Calculated properties

Formula	Space group	Functional	Remark	Result
tetragonal EuAgSF	#129	DFT-HSE06	another spin order may be lower	net moment per formula unit 7.0 μB
orthorhombic Mo5Mn6Si8	#62	DFT-r2SCAN	the magnetic order is undecided	total magnetic moment per formula unit 14.88 μB
Zn10Ti19O48	P1	r2SCANh	-	magnetic moment 0.00 μB per formula unit
rhombohedral FrOsF6	#148	DFT-HSE06	other calculations of this phase find no net moment	total magnetic moment 3.00 μB/formula unit
rhombohedral TaMnB4	#160	DFT-PBEsol	another spin order may be lower	total spin moment 1.26 μB per formula unit
tetragonal FeGa2	#139	DFT-r2SCAN	-	net moment per formula unit 0.00 μB
tetragonal Ni2Cu	#139	DFT-PBE	other calculations of this phase find no net moment	net magnetic moment 0.96 μB/formula unit
rhombohedral Eu2InAl3	#166	SCAN	another spin order may be lower	total magnetic moment 14.33 μB/formula unit
orthorhombic Ca3VAs3	#62	r2SCAN+rVV10	-	total spin moment 2.00 μB/formula unit
orthorhombic RbCoGaF6	#74	PBE+U	-	net magnetic moment 0.00 μB per formula unit
monoclinic MnRuOBr4	#10	r2SCAN+U+rVV10	-	total spin moment per formula unit 0.00 μB
BeGeP2	I-42d	DFT-r2SCAN	-	total spin moment per formula unit 0.00 μB
trigonal Nb2Co	#164	DFT-PBEsol	another spin order may be lower	total spin moment 1.01 μB per formula unit
TlMnF6	R-3	rMS-RPBEl	another spin order may be lower	net moment 4.0 μB per formula unit
hexagonal Fe3TlTe3	#176	DFT-r2SCAN	-	net moment 6.95 μB/formula unit
orthorhombic WMoB	#69	DFT-r2SCAN	-	total spin moment per formula unit 0.00 μB